{"compound": "Fe6MgP4", "space_group": "#187", "method": "r2SCAN", "reflectance (450 nm) [%]": 46, "reflectance (550 nm) [%]": 48, "reflectance (633 nm) [%]": 49, "reflectance (650 nm) [%]": 49}